Computed values

| compound | symmetry | functional | result |
|---|---|---|---|
| Zr₂MgN₃ | Pnma | r2SCAN meta-GGA | width of the transparency window above the lowest plasmon 0.82 eV; width of the photon-energy range with indefinite permittivity 0.00 eV; CIELAB chroma 39; CIELAB lightness 47; a* (CIE 1976 L*a*b*) 39; color coordinate b* 0.0 |
| IrCu5Zn6 | Cmmm | r2SCAN meta-GGA | bare Drude plasma energy 5.71 eV; lowest principal unscreened plasma frequency 5.16 eV; lowest plasmon frequency 13.78 eV; −Re(ε)/Im(ε) at a wavelength of 633 nm 1.2; solar-weighted absorptance of an optically thick sample 27 %; visible light transmittance of a 10 nm film 34 % |